- rhombohedral ScAgTe2 [No. 160], temperature: 900, bands: hse06, carriers: electrons, doping: 19: strained cells' stresses (r2SCAN) longitudinal modulus used as AMSET input 72 GPa
- monoclinic CuBiO2 [No. 11], Sn-on-Bi substitution: HSE06 donor level (0/+1) above Ev 1.22 eV, donor ionization energy (0/+1) 0.61 eV, acceptor ionization energy (-1/0) 1.27 eV, acceptor level (-1/0) below Ec 0.56 eV